Simulation summary

* CuBe2BS4 (P-42m): r2SCAN meta-GGA energy of formation -0.77 eV per atom
* gallium aluminum antimonide GaAl2Sb3 (Cc), (010) surface plane, slab thickness = 13.0 Å: GGA-PBEsol surface energy 0.59 J/m²
* Pt3S2 (I213): r2SCAN+rVV10 density 9.25 g/cm³, energy above competing phases 543 meV/atom, cohesive energy 4.77 eV/atom, states at Fermi level 0.44 per eV per atom
* intermetallic Sc5Mg4Ag (P4/mmm): r2SCAN meta-GGA permittivity at 633 nm (ε1) -3.3, permittivity at 633 nm (ε2) 17
* barium tin sulfide BaSn2S5 (Pccn), based on the r²SCAN-rVV10 crystal structure: G₀W₀@PBE computed least direct gap 2.62 eV
* barium hafnium phosphide BaHfP2 (R-3m): HSE06 hybrid DFT computed band gap 0.00 eV
* chromium iodide CrI3 (R-3), at a temperature of 600 K: r2SCAN+U+rVV10 median speed (heat carriers along the best direction) 1.2 km/s, median lifetime (heat carriers along the best direction) 7.2 ps
* double perovskite Sr2ScTaO6 (P2_1/c): HSE06 hybrid DFT computed band gap 5.12 eV